## Zn2InN in R-3m
HSE06 results
average DOS within approximately ±0.2 eV of the Fermi level: 0.215 states/eV per atom
average v_F: 6.053 10⁵ m/s

## AgBaLa2 in #99
PBEsol results
average DOS within approximately ±0.2 eV of the Fermi level: 1.243 states/eV per atom
average v_F: 2.749 10⁵ m/s
arithmetic mean of the Voigt and Reuss shear moduli: 14.31 GPa
isotropic Young's modulus in the Voigt–Reuss–Hill (VRH) scheme: 36.01 GPa
second-order elastic constant C11: 44.33 GPa
second-order elastic constant C12: 12.58 GPa

## Nb6PtW (100) surface in #139, 11.4-Å-thick slab
r²SCAN+SOC results
average DOS within approximately ±0.2 eV of the Fermi level: 0.905 states/eV per atom

## ZrP2 in P6/mmm
LDA results
average DOS within approximately ±0.2 eV of the Fermi level: 0.591 states/eV per atom
average v_F: 6.986 10⁵ m/s

## PdSb3Sc2 in #115, +1.5% (001) biaxial strain
HSEsol results
average DOS within approximately ±0.2 eV of the Fermi level: 0.458 states/eV per atom

## I in I4/mmm, at 2 GPa
r²SCAN+D3(BJ) results
average DOS within approximately ±0.2 eV of the Fermi level: 0.455 states/eV per atom
average v_F: 13.28 10⁵ m/s

## AuIr2Sc4 in #166
r2SCAN results
average DOS within approximately ±0.2 eV of the Fermi level: 0.460 states/eV per atom

## HfNi2Ti (11-20) surface in #166, 8.3-Å-thick slab
MGGAC results
average DOS within approximately ±0.2 eV of the Fermi level: 0.768 states/eV per atom

## CHfSbTi in #186
r²SCAN+rVV10 results
average DOS within approximately ±0.2 eV of the Fermi level: 0.549 states/eV per atom

## BaGaPdZn2 in #44, under an applied pressure of 2 GPa
HISS+SOC results
average DOS within approximately ±0.2 eV of the Fermi level: 0.413 states/eV per atom

## GeOPb3 in #221, in the Pb3SiO lattice
SCAN+rVV10 results
average DOS within approximately ±0.2 eV of the Fermi level: 0.198 states/eV per atom

## C2GeSi7 in #44
PBEsol results
average DOS within approximately ±0.2 eV of the Fermi level: 0.088 states/eV per atom
arithmetic mean of the Voigt and Reuss shear moduli: 70.37 GPa
isotropic Young's modulus in the Voigt–Reuss–Hill (VRH) scheme: 175.8 GPa
Poisson's ratio ν_H in the Hill approximation: 0.249
Vickers hardness H_V from an empirical formula: 10.63 GPa
speed of sound (longitudinal, polycrystalline): 8.313 km s⁻¹

## Al2Ir in #225, +2% uniaxial strain parallel to [111]
WC results
average DOS within approximately ±0.2 eV of the Fermi level: 0.419 states/eV per atom
average v_F: 8.428 10⁵ m/s

## B6ScTi2 in #191
PBEsol results
average DOS within approximately ±0.2 eV of the Fermi level: 0.189 states/eV per atom
arithmetic mean of the Voigt and Reuss shear moduli: 252.3 GPa
isotropic Young's modulus in the Voigt–Reuss–Hill (VRH) scheme: 561.6 GPa
second-order elastic constant C11: 631.6 GPa
second-order elastic constant C12: 54.38 GPa
second-order elastic constant C13: 95.90 GPa

## AgCa2CuNiO2S2 in #119
PBEsol results
average DOS within approximately ±0.2 eV of the Fermi level: 0.369 states/eV per atom
spin polarization near the Fermi level: -57.92 %
maximum site-projected spin moment: 0.269 Bohr magnetons

## AsMgPd2 in #225, in the MgPd2Sb lattice
WC results
average DOS within approximately ±0.2 eV of the Fermi level: 0.391 states/eV per atom
average v_F: 5.436 10⁵ m/s